Calculated properties

compound  space group  functional  formation energy from the elements [eV/atom]
monoclinic K2Na3NpO6  #12  r2SCAN  -2.20
Zr6ZnGa3  Amm2  r2SCAN  -0.50
Na2Sn2O5  Cmcm  r2SCAN  -1.87
tetragonal La3Th  #123  r²SCAN+rVV10  0.02